formula; space group; system; method; remark; largest local spin magnetic moment μ_spin [μB]
orthorhombic FeGeOSe; Pca2₁; 2D sheet, 1-layer slab; r²SCAN; not the ground state; 3.395